Compound  Symmetry  Functional  Result
Ba2Ag2PAs  Amm2  HISS  unit cell volume 323.3 Å³; number of formula units Z 2
yttrium cobalt tin germanide (YCo4Sn2Ge4)  I-42m  r2SCAN  unit cell volume (Z = 2) 357.3 Å³
ZrSiO4  P-3m1  rigid-ion Morse (force field)  unit cell volume 286.5 Å³; number of atoms in the cell 12; volume per atom 23.88 Å³
Zr2MoAu  P4/mmm  HISS  unit cell volume (4 atoms) 76.58 Å³; volume per atom 19.14 Å³
MgGa  Pmma  r2SCAN  unit cell volume 222.2 Å³; number of atoms in the cell 12; volume per atom 18.52 Å³
intermetallic TaAl  R-3m  PBE  unit cell volume (hexagonal axes) 104.1 Å³; number of atoms in the cell 6
intermetallic Fe8Co2Ga  C2/m  r2SCAN  unit cell volume 257.0 Å³; number of formula units Z 2
bismuth copper vanadium oxide (Bi4Cu3V2O14)  P-1  r2SCAN+U  unit cell volume 309.6 Å³; number of atoms in the cell 23
Eu3SBr4  Amm2  r2SCAN+rVV10  unit cell volume (16 atoms) 485.0 Å³; volume per atom 30.31 Å³
Nb  -  CHGNet 0.3.0 (machine-learned potential)  unit cell volume 36.93 Å³; number of atoms in the cell 2; volume per atom 18.46 Å³
zinc vanadium oxide (ZnVO3)  Cmcm  HSE06  unit cell volume (Z = 4) 278.9 Å³; volume per atom 13.95 Å³
Ca2Pt4Ge3P  P-4m2  r2SCAN  unit cell volume 185.8 Å³; number of atoms in the cell 10